Simulation summary

CrKBrCl2 in P4/mmm, tetragonal / r²SCAN+U+rVV10 / optical absorption per unit volume of a small spherical particle in water between 400 and 700 nm 1.2 μm²/μm³ / optical absorption per unit volume of a small spherical particle in water between 700 and 1350 nm 27 μm²/μm³